First-principles data

Ga2NP (No. 156) | vdW-DF | cell volume: 68.72 Å³ | number of formula units Z: 1
AgPtHf (No. 107) | HISS | cell volume (6 atoms): 106.2 Å³ | volume per atom: 17.71 Å³
AgNi2Zr2 (No. 127) | r2SCAN+rVV10 | cell volume: 162.8 Å³ | number of formula units Z: 2 | volume per atom: 16.28 Å³
VOs (Pm-3m) | PBEsol | cell volume (2 atoms): 26.68 Å³ | volume per atom: 13.34 Å³
InZn3Ag4La2 (No. 115) | r2SCAN | cell volume: 217.9 Å³ | number of formula units Z: 1
Ta2LiAgS6 (No. 65) | PET-MAD-S 1.6 (machine-learned potential) | cell volume (Z = 2): 405.3 Å³
Zr4HfSc7Ba4SbS23 (No. 1) | r2SCAN+rVV10 | cell volume: 1069 Å³ | number of formula units Z: 1
ZrRhPdAl (I-4m2) | PBEsol | cell volume: 125.8 Å³ | number of formula units Z: 2 | volume per atom: 15.73 Å³
Zr2AuAs4 (P-4m2) | PBEsol | cell volume (Z = 1): 133.3 Å³
FeOCl·2H2O (No. 13) | r2SCAN+rVV10 | cell volume (18 atoms): 184.3 Å³
PbGe5 (No. 4) | PBE | cell volume: 290.3 Å³ | number of atoms in the cell: 12
InSc6YN8 (No. 25) | MACE-MPA-0 (machine-learned potential) | cell volume: 193.7 Å³ | number of formula units Z: 1 | volume per atom: 12.11 Å³
L10 CuNi (No. 123) | PET-OMat-S (machine-learned potential) | cell volume: 22.37 Å³ | number of atoms in the cell: 2
zinc-blende boron arsenide | PBEsol | cell volume: 109.1 Å³ | number of formula units Z: 4 | volume per atom: 13.63 Å³
CaH3N (No. 62) | r2SCAN | cell volume (20 atoms): 218.8 Å³ | volume per atom: 10.94 Å³
BaMn2AsP (I4mm) | r2SCAN | cell volume (10 atoms): 223.2 Å³ | volume per atom: 22.32 Å³